formula & symmetry & method & remark & result \\
\hline
monoclinic Zn$_2$Si$_2$SbP$_3$ & C2 & r2SCAN & - & magnetic moment per formula unit 0.00 μB \\
orthorhombic Sr$_4$CoVO$_8$ & Pmmn & PBE+U & another spin order may be lower & net magnetic moment 2.32 μB/formula unit \\
rhombohedral Ti$_4$TaN$_3$ & R-3m & r2SCAN & - & net moment 0.00 μB/formula unit \\
orthorhombic Sr$_2$Au$_3$Cd$_5$ & Cmc2$_1$ & r2SCAN & - & magnetic moment 0.00 μB/formula unit \\
Mn3SnN & Pm-3m & SCAN & other calculations of this phase find no net moment & net moment 10.40 μB/formula unit \\
tetragonal vanadium(III) nitride & I4/mmm & PBEsol & - & net moment 0.00 μB per formula unit \\
orthorhombic Mg$_2$RuB$_2$ & Immm & r2SCAN & - & total magnetic moment 0.00 μB per formula unit \\
rhombohedral GdPt$_9$ & R-3m & PBE & - & magnetic moment per formula unit 0.00 μB \\
tetragonal Ag$_2$MgSiSe$_4$ & I-42m & HSE06 & - & magnetic moment 0.00 μB per formula unit \\
monoclinic Pa$_2$Sn$_4$O$_9$ & C2/m & r2SCAN & - & total magnetic moment 0.00 μB/formula unit \\
rhombohedral BaLaZnOsO$_6$ & R3 & r2SCAN & - & net magnetic moment 0.00 μB/formula unit \\
RuGe20Te2 & P-3m1 & r2SCANh & - & magnetic moment 0.00 μB per formula unit \\
monoclinic TlV$_2$WO$_8$ & C2/m & r2SCAN+U & - & total spin moment 1.00 μB/formula unit \\
hexagonal Pt$_2$HgPb$_3$ & P-6m2 & PBE & - & total spin moment per formula unit 0.00 μB \\
orthorhombic Ag$_2$CdSiSe$_4$ & Pmn2$_1$ & r2SCAN & - & total magnetic moment per formula unit 0.00 μB \\
monoclinic Na$_3$Mn$_2$SbO$_6$ & C2/m & r2SCAN & - & total magnetic moment 0.00 μB per formula unit \\
trigonal Mg$_3$Be$_6$Ga$_8$Al$_2$N$_{16}$ & P-3m1 & r2SCAN & - & magnetic moment 0.00 μB per formula unit \\
monoclinic Li$_7$Mn$_4$IrO$_{12}$ & C2 & PBEsol & another spin order may be lower & net moment 14.00 μB/formula unit \\
Li2SbF5 & Cm & r2SCAN & - & total spin moment 0.00 μB per formula unit \\
monoclinic CuMnF$_4$ & P2$_1$/c & PBE+U & - & magnetic moment 4.00 μB/formula unit \\
hexagonal V$_2$B$_2$N$_2$(BF$_4$)F$_3$ & P-6c2 & r2SCAN+U+rVV10 & the magnetic order is undecided & net moment per formula unit 0.00 μB \\
Y11CuW12O48 & P1 & r2SCAN+U & the magnetic order is undecided & magnetic moment per formula unit 10.00 μB \\
triclinic TlLa$_{16}$Ir$_{15}$O$_{48}$ & P-1 & r2SCANh & - & net magnetic moment 0.00 μB/formula unit \\
tetragonal BaLaCoO$_4$ & I4mm & optB88-vdW & other calculations of this phase find no net moment & net moment 2.43 μB/formula unit \\
Ti2Ga & P63/mmc & r2SCAN+rVV10 & - & net moment per formula unit 0.73 μB \\
Hf2CBi & R-3m & r2SCAN & - & total spin moment 0.00 μB per formula unit \\
monoclinic Ti$_3$Te$_2$Se$_2$ & C2/m & r2SCAN & - & net moment 0.98 μB per formula unit \\
L10 MnPd & P4/mmm & r2SCAN & - & net magnetic moment 0.00 μB/formula unit \\
rhombohedral AsP & R3m & r2SCAN+D4 & - & magnetic moment 0.00 μB per formula unit \\
half-Heusler LuNiSb & F-43m & r2SCAN & - & magnetic moment per formula unit 0.00 μB \\
trigonal CoGaS$_3$ & P321 & r2SCAN+rVV10 & - & net moment 0.00 μB/formula unit \\
trirutile Ta$_2$VO$_6$ & - & PBE & - & net moment per formula unit 0.00 μB \\